At the r²SCAN+rVV10 with HSE06 band edges level, the point defect N(S) in perovskite barium zirconium trisulfide [Pnma, no. 62] (4c site at fractional coordinates (0.5, 0.25, 0.56), growth optimized for forming this defect) shows a formation energy in the +3 charge state with the Fermi level at the valence band maximum of -0.06 eV, a formation energy in the +2 charge state with the Fermi level at the valence band maximum of 0.54 eV, a formation energy in the +1 charge state with the Fermi level at the valence band maximum of 1.21 eV, a formation energy in the 0 charge state with the Fermi level at the valence band maximum of 2.33 eV and a formation energy in the -1 charge state with the Fermi level at the valence band maximum of 3.02 eV. According to r²SCAN with HSE06 band edges, interstitial H in zinc-blende AlP [F-43m] (in the growth that favours it most) has a formation energy in the +1 charge state with the Fermi level at the valence band maximum of 0.78 eV and a formation energy in the -1 charge state with the Fermi level at the valence band maximum of 3.61 eV. At the r²SCAN+rVV10 with HSE06 band edges level, C on Sb's site in InGa2Sb3 [Cc] (site 4a at 0.37 0.41 0.11, in the growth that favours it most) shows a formation energy in the 0 charge state with the Fermi level at the valence band maximum of 2.41 eV and a formation energy in the -1 charge state with the Fermi level at the valence band maximum of 2.42 eV. At the r²SCAN+rVV10 with HSE06 band edges level, O on N's site in CdCON2H4Cl2 [P-1] (site 2i at 0.23 0.84 0.42, in equilibrium with the phases into which the crystal would decompose) shows a formation energy in the +1 charge state with the Fermi level at the valence band maximum of -1.50 eV, a formation energy in the 0 charge state with the Fermi level at the valence band maximum of 2.28 eV and a formation energy in the -1 charge state with the Fermi level at the valence band maximum of 6.64 eV. At the r²SCAN with HSE06 band edges level, Al on Zn's site in AgZn2GaSe4 [I-42m] (in the growth that favours it most) shows a formation energy in the +1 charge state with the Fermi level at the valence band maximum of -0.72 eV and a formation energy in the 0 charge state with the Fermi level at the valence band maximum of 1.09 eV. According to r²SCAN with HSE06 band edges, N on O's site in LaAsO4 [I41/a] (in the growth that favours it most) has a formation energy in the +3 charge state with the Fermi level at the valence band maximum of -1.86 eV, a formation energy in the +2 charge state with the Fermi level at the valence band maximum of -0.60 eV, a formation energy in the 0 charge state with the Fermi level at the valence band maximum of 3.44 eV and a formation energy in the -1 charge state with the Fermi level at the valence band maximum of 6.21 eV. According to r²SCAN with HSE06 band edges, the point defect La(Sr) in strontium titanium oxide [R3̄c, no. 167] (at the chemical potential limit most favorable to the defect) (remark: By its imaginary polar vibration the perfect crystal would distort at 0 K, and these numbers are for the undistorted form) has a formation energy in the +1 charge state with the Fermi level at the valence band maximum of -3.27 eV and a formation energy in the 0 charge state with the Fermi level at the valence band maximum of 0.14 eV. At the r²SCAN with HSE06 band edges level, the point defect V(In) in Bi₃In₄S₁₀ [P1̄, no. 2] (2i site at (0.13, 0.88, 0.06), under the growth conditions most favorable for the defect) (remark: further charges may be stable) shows a formation energy in the +3 charge state with the Fermi level at the valence band maximum of 0.77 eV, a formation energy in the +2 charge state with the Fermi level at the valence band maximum of 1.44 eV, a formation energy in the +1 charge state with the Fermi level at the valence band maximum of 1.58 eV, a formation energy in the 0 charge state with the Fermi level at the valence band maximum of 2.43 eV and a formation energy in the -1 charge state with the Fermi level at the valence band maximum of 2.63 eV. At the r²SCAN with HSE06 band edges level, Ho on Ca's site in SrCa5O6 [C2/m] (site 2d at 0 0.5 0.5, in the growth that favours it most) shows a formation energy in the +1 charge state with the Fermi level at the valence band maximum of -4.08 eV and a formation energy in the 0 charge state with the Fermi level at the valence band maximum of 1.08 eV. At the r²SCAN+rVV10 with HSE06 band edges level, the point defect Si(Al) in chalcopyrite copper aluminium ditelluride (at the chemical potential limit most favorable to the defect) shows a formation energy in the +1 charge state with the Fermi level at the valence band maximum of -0.04 eV, a formation energy in the 0 charge state with the Fermi level at the valence band maximum of 1.19 eV, a formation energy in the -1 charge state with the Fermi level at the valence band maximum of 2.45 eV, a formation energy in the -2 charge state with the Fermi level at the valence band maximum of 4.80 eV and a formation energy in the -3 charge state with the Fermi level at the valence band maximum of 7.32 eV.